Simulation summary

r2SCAN+rVV10 gives InSb₃Se₆ (space group P2₁/m, monoclinic) an elastic shear modulus of 16.8 GPa, a Young's modulus E of 41.8 GPa, a Poisson ratio of 0.24, a calculated density of 5.75 g/cm^3, a K of 25.3 GPa and an A^U of 1.1.
r2SCAN+rVV10 predicts that BiLa₂K₃S₆ (space group C2/m, monoclinic) has an elastic shear modulus of 25.5 GPa, a Young's modulus E of 64.0 GPa, a Poisson ratio of 0.25, a calculated density of 3.93 g/cm^3, a K of 42.6 GPa and an A^U of 0.67.
r2SCAN+rVV10 predicts that Bi₂GeSe₄ (space group R-3m, rhombohedral) has an elastic shear modulus of 24.2 GPa, a Young's modulus E of 60.0 GPa, a Poisson ratio of 0.24, a calculated density of 7.08 g/cm^3, a K of 35.8 GPa and an A^U of 1.3.
DFT-r2SCAN gives PtNiV (space group Pmmm, orthorhombic) an elastic shear modulus of 102 GPa, a Young's modulus E of 268 GPa, a Poisson ratio of 0.31, a calculated density of 13.1 g/cm^3 and a K of 236 GPa.
DFT-r2SCAN gives Sc4GaSnN2 (space group P-6m2) an elastic shear modulus of 81.7 GPa, a Young's modulus E of 199 GPa, a Poisson ratio of 0.22, a calculated density of 5.04 g/cm^3, a K of 118 GPa and an A^U of 0.01.
DFT-r2SCAN gives Hf₄C₂PS (space group P-6m2, hexagonal) an elastic shear modulus of 137 GPa, a Young's modulus E of 330 GPa, a Poisson ratio of 0.21, a calculated density of 11.1 g/cm^3, a K of 186 GPa and an A^U of 0.07.
DFT-r2SCAN gives Ti₈CN₄ (space group R-3m, rhombohedral) an elastic shear modulus of 109 GPa, a Young's modulus E of 279 GPa, a Poisson ratio of 0.27, a calculated density of 4.94 g/cm^3, a K of 206 GPa and an A^U of 0.48.
DFT-r2SCAN predicts that CuAuS4 (space group P2/c) has an elastic shear modulus of 30.8 GPa, a Young's modulus E of 77.5 GPa, a Poisson ratio of 0.26, a calculated density of 5.65 g/cm^3, a K of 46.2 GPa and an A^U of 1.8.